* Pd₃PtSe₄ (space group P4₂/m): r²SCAN elastic constant (C16) -12.2 GPa
* Tl₂Ta₂(HP₅O₁₆)(PO₄)₂ (space group P2₁/m): r²SCAN elastic constant (C46) 0.3 GPa
* Mg4Pd5Bi (space group P4/mmm): r²SCAN elastic constant (C11) 114 GPa, elastic constant (C12) 110 GPa, elastic constant (C13) 83.2 GPa, elastic constant (C33) 149 GPa, elastic constant (C44) 42.9 GPa, elastic constant (C66) 52.4 GPa
* Ca2AsPO7 (space group Cm): r²SCAN elastic constant (C11) 161 GPa, elastic constant (C12) 42.5 GPa, elastic constant (C13) 59.0 GPa, elastic constant (C22) 131 GPa, elastic constant (C23) 80.4 GPa, elastic constant (C33) 127 GPa
* KNa3WO5 (space group C2/m): r²SCAN elastic constant (C46) -1.5 GPa
* Na₂UF₈ (space group I4/mmm): r²SCAN elastic constant (C11) 39.5 GPa, elastic constant (C12) 11.3 GPa, elastic constant (C13) 20.8 GPa, elastic constant (C33) 97.0 GPa, elastic constant (C44) 14.7 GPa, elastic constant (C66) 3.7 GPa
* Ba₅P₂O₂ (space group Ima2): r2SCAN+rVV10 and r2SCAN elastic constant (C11) 64.8 GPa, elastic constant (C12) 38.4 GPa, elastic constant (C13) 32.1 GPa, elastic constant (C22) 65.6 GPa, elastic constant (C23) 34.3 GPa, elastic constant (C33) 63.6 GPa
* SrFe₄O₈ (space group P1̄): r2SCAN+U elastic constant (C11) 252 GPa, elastic constant (C12) 73.9 GPa, elastic constant (C13) 30.0 GPa, elastic constant (C22) 206 GPa, elastic constant (C23) 32.5 GPa, elastic constant (C33) 114 GPa
* α-ThC₂ (space group C2/c): r²SCAN elastic constant (C44) 77.1 GPa, elastic constant (C55) 65.2 GPa, elastic constant (C66) 68.0 GPa, elastic constant (C15) -47.4 GPa, elastic constant (C25) 25.3 GPa, elastic constant (C35) -13.5 GPa
* C₄H₃KN₂O₂S (space group P2/c): r2SCAN+rVV10 elastic constant (C46) 2.4 GPa
* Ni8Pd (space group I4/mmm): r²SCAN elastic constant (C11) 364 GPa, elastic constant (C12) 105 GPa, elastic constant (C13) 172 GPa, elastic constant (C33) 300 GPa, elastic constant (C44) 131 GPa, elastic constant (C66) 65.2 GPa
* aktashite (Cu₆Hg₃As₄S₁₂): r²SCAN elastic constant (C15) 5.8 GPa